Simulation summary

At the r2SCAN+rVV10 level, RbY3Hf2O9 (space group P21/m) shows a volume of the unit cell of 841.2 Å³ and a number of formula units Z of 4.
At the r²SCAN level, LuNi2Be3 (space group P6/mmm) shows a volume of the unit cell (6 atoms) of 70.20 Å³.
According to r²SCAN, tetragonal Eu1 S4 Sn1 Sr2 (space group P4/mmm) has a volume of the unit cell (8 atoms) of 211.6 Å³.
According to r2SCAN+rVV10, monoclinic Bi23 Gd1 S6 Se30 (space group Cm) has a volume of the unit cell (120 atoms) of 3554 Å³ and a volume per atom of 29.62 Å³.
According to optB88-vdW, Cs2NaBiF6 (space group Fm-3m) has a volume of the unit cell (40 atoms) of 773.8 Å³ and a volume per atom of 19.34 Å³.
According to HSE06+D3, orthorhombic C₄H₆N₂Se₂Ge (space group Pmmn) has a volume of the unit cell (30 atoms) of 453.7 Å³.
At the r2SCAN+rVV10 level, orthorhombic Sb1 Te1 Ti1 (space group Immm) shows a volume of the unit cell of 275.9 Å³ and a number of atoms in the cell of 12.
According to rev-vdW-DF2, Sn3TeS3Se2 (space group P3m1) has a volume of the unit cell (Z = 1) of 229.8 Å³ and a volume per atom of 25.53 Å³.
At the r2SCAN0 level, Y₂Zr₂O₇ pyrochlore shows a volume of the unit cell of 1140 Å³, a number of formula units Z of 8 and a volume per atom of 12.95 Å³.
At the r2SCAN+U level, Ni2VO4F (space group I41/amd) shows a volume of the unit cell (Z = 4) of 389.1 Å³ and a volume per atom of 12.16 Å³.
At the r²SCAN level, orthorhombic Cl1 Fe1 H1 O1 (space group Cmc2₁) shows a volume of the unit cell (Z = 4) of 209.0 Å³ and a volume per atom of 13.06 Å³.
At the r²SCAN level, orthorhombic As1 Co1 Mn1 (space group Pnma) shows a volume of the unit cell (12 atoms) of 159.4 Å³.
According to LDA, hexagonal Ag3 Rh2 Sc3 (space group P6̄2m) has a volume of the unit cell (8 atoms) of 136.7 Å³.
At the PBE level, LiI (space group P63mc) shows a volume of the unit cell (Z = 2) of 133.6 Å³.
According to BEEF-vdW, CuHg2BS4 (space group I-4) has a volume of the unit cell (16 atoms) of 323.7 Å³.
According to r²SCAN, Mg4CuZn (space group I422) has a volume of the unit cell (12 atoms) of 222.1 Å³.